DFT results

VCrB2 (space group Amm2) by DFT-r2SCAN => bulk modulus 303 GPa